Calculations on Ba4Cr2WMoO12 (R-3m) with r²SCAN+U yield an E_above_hull of 23 meV/atom and a density ρ of 7.19 g/cm³.
Calculations on C₁₀H₉ClO₂ (#2) with r²SCAN+rVV10 yield an E_above_hull of 189 meV/atom, an energy of cohesion of 5.02 eV/atom and a density ρ of 1.53 g/cm³.
With r²SCAN+U+rVV10, we obtain for Na2TlTiBr6 (P1) an E_above_hull of 42 meV/atom, a density ρ of 4.26 g/cm³ and an E_form (SOC) of -1.422 eV/atom.
Calculations on FrYbMnSe3 (Cmcm) with r²SCAN+rVV10 (remark: One compound that might be among its lowest competing phases, FrYb3Se5 (structure by analogy, space group Pnma, with 36 atoms in its primitive cell), went uncalculated, so the energy above the hull may be too low) yield an E_above_hull of 0.0 meV/atom.
Calculations on Cs5Tc2N6 (C2/c) with r²SCAN+rVV10 yield an E_above_hull of 12 meV/atom, an energy of cohesion of 3.93 eV/atom and a density ρ of 4.76 g/cm³.
Calculations on C₄H₁₀CuN₂O₄ (#12) with r²SCAN+rVV10 yield an E_above_hull of 97 meV/atom, an energy of cohesion of 4.37 eV/atom and a density ρ of 2.07 g/cm³.
With r²SCAN+rVV10, we obtain for RuI₃Cl (#63) an E_above_hull of 28 meV/atom, an energy of cohesion of 2.74 eV/atom, a density ρ of 5.50 g/cm³ and an E_form (SOC) of -0.269 eV/atom.
Calculations on BaSr3Bi2O (I4mm) with r²SCAN+rVV10 yield an E_above_hull of 0.0 meV/atom, an energy of cohesion of 4.05 eV/atom, a density ρ of 6.07 g/cm³ and an E_form (SOC) of -1.745 eV/atom.